With r2SCAN+SOC, we obtain for rhombohedral vanadium molybdenum oxide V2Mo2O11 (R-3m) a valence-band spin-splitting energy of 0.00 meV, a spin-splitting coefficient α_VB of 0.00 eV Å, a conduction-band spin splitting of 0.00 meV and a linear spin-splitting coefficient of the conduction band of 0.00 eV Å.
With r2SCAN+U, we obtain for orthorhombic CuFeO6Pb2Sr2 (Pmc2_1) a mean Bader effective charge Q_B of Sr of 1.61 e, a mean Bader effective charge Q_B of Pb of 1.16 e, a mean Bader effective charge Q_B of Cu of 0.54 e, a mean Bader effective charge Q_B of Fe of 1.88 e and a mean Bader effective charge Q_B of O of -1.32 e.